With DFT (PBEsol), we obtain for half-Heusler NbRuSb a G_VRH of 71.03 GPa, a Young's modulus (Voigt–Reuss–Hill average) of 189.0 GPa, a c11 of 282.4 GPa, a c12 of 138.0 GPa and a c44 of 70.27 GPa.

With DFT-LDA, we obtain for NaAu2 (Fd-3m) a minimum optical phonon frequency ω_min at the Γ point (imaginary modes negative) of 56.29 cm⁻¹.